Calculated properties

With r²SCAN+U, we obtain for Li2CaUCl8 [#2] an effective density of states for holes at room temperature of 9.4e+20 cm⁻³, an energy separation to the next valence band of the same spin of 0.02 eV and a magnitude of the VBM offset between spin channels of 0.92 eV.

Calculations on AuAgCl6 [#149] with SevenNet-0 (machine-learned potential) (remark: without LO-TO splitting) yield an ω_max(Γ) of 233 cm⁻¹.